First-principles data

At the rVV10 level, TiSnSe4 in P2/c (remark: doubtful: it relaxed to a cell whose proportions differ from the given one's by over 8%) shows a cell volume of 300.9 Å³ and a number of atoms in the cell of 12.
According to HSE06, BiAs3O6 in R-3m has a cell volume (hexagonal axes, Z = 6) of 1140 Å³.
According to PBEsol, NbS in P-6m2 has a cell volume (2 atoms) of 30.34 Å³.
According to PET-OMat-S (machine-learned potential), CaAu2Al in P63/mmc has a cell volume (Z = 2) of 169.9 Å³ and a volume per atom of 21.24 Å³.